DFT (r2SCAN) run on CuIn5S8 [C2, #5] finished: 46 component of the elastic stiffness tensor in Voigt notation = 0.1 GPa
DFT (r2SCAN) run on Sr4In3 [R-3] finished: 11 component of the elastic stiffness tensor in Voigt notation = 51.8 GPa, 12 component of the elastic stiffness tensor in Voigt notation = 18.3 GPa, 13 component of the elastic stiffness tensor in Voigt notation = 12.8 GPa, 33 component of the elastic stiffness tensor in Voigt notation = 56.0 GPa, 44 component of the elastic stiffness tensor in Voigt notation = 15.6 GPa, 14 component of the elastic stiffness tensor in Voigt notation = -2.3 GPa
DFT (r2SCAN) run on YPdAuZn [R3m, #160] finished: 11 component of the elastic stiffness tensor in Voigt notation = 163 GPa, 12 component of the elastic stiffness tensor in Voigt notation = 90.9 GPa, 13 component of the elastic stiffness tensor in Voigt notation = 70.7 GPa, 33 component of the elastic stiffness tensor in Voigt notation = 103 GPa, 44 component of the elastic stiffness tensor in Voigt notation = 32.2 GPa, 14 component of the elastic stiffness tensor in Voigt notation = 11.4 GPa
DFT (r2SCAN) run on ordered CaSn0.5Ge0.5 [Amm2, #38] finished: 44 component of the elastic stiffness tensor in Voigt notation = 23.6 GPa, 55 component of the elastic stiffness tensor in Voigt notation = 28.9 GPa, 66 component of the elastic stiffness tensor in Voigt notation = 40.4 GPa